Within r2SCAN meta-GGA, trigonal RbLiHgF₆ (P312, #149) is found to have a lowest optical phonon at the zone centre (negative if imaginary) of -158.4 cm⁻¹.